Calculated properties

* MgGa2SnO6 (R3, No. 146): DFT (r2SCAN) formation energy -2.21 eV per atom
* Ba2MgTeO6 (Fm-3m): DFT (r2SCAN) volume 13.5 Å³ per atom
* F-43m SiC(110) on Fd-3m Ca2Ta2O7(110): r2SCAN+rVV10 with HSE06 band edges valence offset (film less substrate) 1.03 eV, conduction offset (film less substrate) -0.463 eV
* La4NTeSe2 (Cmcm, No. 63): r2SCAN+rVV10 resistivity times mean free path along worst axis 47.3 ×10⁻¹⁶ Ω m²
* ordered GaSb0.125As0.875 (F-43m, No. 216), interstitial arsenic: r2SCAN with HSE06 band edges unpaired electrons (charge +1) 0.00, unpaired electrons (charge 0) 1, unpaired electrons (charge -1) 0.00
* ScIr5Ga4 (P4/mmm, No. 123): DFT (r2SCAN) states at the Fermi level 0.25 per eV per atom
* thallium selenate (Pnma, No. 62): DFT (r2SCAN) electronic permittivity 3.78, ionic permittivity 17.7, refractive index 1.94, birefringence 0.035, reflectance below the gap 0.103, electronic polarisability 15.2 Å³ per formula unit; vs experimental value: refractive index 1.9493 (at 589 nm, least principal value)
* UPS (P4/nmm, No. 129): DFT (r2SCAN) sizes of spin moments (with spin-orbit coupling, U) 2.05 μB, net spin moment (with spin-orbit coupling) 2.31 μB per formula unit
* CaLa2Bi9 (P4/mmm, No. 123): BEEF-vdW density of states within about 0.4 eV of the Fermi level 0.578 states/eV per atom
* Ca3Mn2O8 (R-3m, No. 166): r2SCAN+U formation energy -2.38 eV per atom
* LiTlTc2O8 (C2/m, No. 12): DFT (r2SCAN) nearest neighbours (Tc–O) 1.70 Å, nearest neighbours (Li–O) 2.03 Å, nearest neighbours (Tl–O) 2.84 Å
* NbVPt4 (Pmmm, No. 47): DFT (r2SCAN) electrons per atom (filled shells, Nb 4d) 4.1, band centre from the Fermi level (filled shells, Nb 4d) -3.05 eV, electrons per atom (filled shells, V 3d) 3.8, band centre from the Fermi level (filled shells, V 3d) -1.91 eV, electrons per atom (filled shells, Pt 5d) 8.9, band centre from the Fermi level (filled shells, Pt 5d) -3.75 eV
* Tl2ThI2Br4 (C2/m): r2SCAN+rVV10 calculated band gap 3.61 eV
* perovskite potassium magnesium fluoride: hybrid DFT (HSE06) calculated least direct gap 9.91 eV, calculated band gap with spin-orbit coupling 9.60 eV
* CoPd9Pt2 (P4/mmm, No. 123): DFT (r2SCAN) sizes of spin moments (with spin-orbit coupling, Co) 2.35 μB, sizes of spin moments (with spin-orbit coupling, Pt) 0.32 μB, net spin moment (with spin-orbit coupling) 5.67 μB per formula unit
* LaAu2In (Pmmn): DFT (r2SCAN) elastic constant (C44) 2.1 GPa, elastic constant (C55) 15.1 GPa, elastic constant (C66) 33.4 GPa
* orthorhombic antimony trisulfide, n-type conduction: PBEsol on HSE06 bands + SOC drift mobility at 300 K 31 cm²/(V s), weighted mobility at 300 K 45 cm²/(V s), diffusion coefficient at 300 K 0.80 cm²/s, momentum relaxation time at 300 K 8.3 fs, acoustic branches share of resistance to nearest 5 percent 5, conductivity mass at 300 K 0.47 m_e
* Mg3BiClI2 (Pm): LDA+SOC lowest optical phonon at the zone centre (negative if imaginary) 23.10 cm⁻¹
* Sb2O3F3 (R32, No. 155): r2SCAN+rVV10 shear modulus 14 GPa, Young's modulus 37 GPa
* Bi3O4Br (P4/mmm), Pb substituting for Bi (8-fold site), 1 in 12: GW (G₀W₀@HSE06) (remark: doubtful) calculated widest gap near the Fermi level 1.427 eV
* ZrCoCuIn (F-43m, No. 216): DFT (r2SCAN) volume 16.1 Å³ per atom
* YCdPSe (P3m1, No. 156), elements: metals: r2SCAN+rVV10 energy of the cheapest swap of two unlike atoms 1.50 eV
* P42/mnm TiO2(100) on R-3m SrNiF6(11-20): r2SCAN+rVV10 work of separation 0.272 J/m², shortest distance across 2.06 Å, interface dipole 0.163 eV
* CaPt6Ga12 (R-3m, No. 166): DFT (r2SCAN) interband ε2 (3 eV) 18, interband ε2 (5 eV) 7.6
* PbPoTe (Fmmm, No. 69): r2SCAN+rVV10 formation energy -0.21 eV per atom
* Ag3(SeO4)F (P-43m, No. 215): DFT (r2SCAN) (remark: signs depend on the cell's orientation) piezoelectric stress coefficient (e14) 0.66 C/m²
* alpha-beryllium oxide, interstitial beryllium: r2SCAN with HSE06 band edges (remark: further charges may be stable) transition level above valence band (+2/+1) 6.43 eV, transition level below conduction band (+2/+1) 3.15 eV, transition level above valence band (+1/0) 6.70 eV, transition level below conduction band (+1/0) 2.88 eV
* beta-Cu2V2O7 (C2/c): DFT (r2SCAN) hole mass (at 7° from the normal to the bc plane) 8.8 m_e, hole mass (along b) 14 m_e, hole mass (at 7° from c) 15 m_e
* CsRb2OsO4 (I-4m2): r2SCAN shifted to the HSE06 gap refractive index at 589 nm (across c) 2.08, refractive index at 589 nm (along c) 1.74
* ZnTiV(PO4)3 (Cc, No. 9): r2SCAN+U nearest neighbours (P–O) 1.49 Å, nearest neighbours (Ti–O) 1.87 Å, nearest neighbours (V–O) 1.92 Å, nearest neighbours (Zn–O) 2.12 Å
* Sc2ON (C2/c, No. 15): DFT (r2SCAN) bulk modulus 201 GPa
* Al2BP2As (I-4m2), (100) surface, 9.1 Å film: DFT (r2SCAN) mean distance to the nearest neighbour 2.190 Å, distance between the film's outermost nuclei 8.179 Å, shortest distance between two atoms 1.932 Å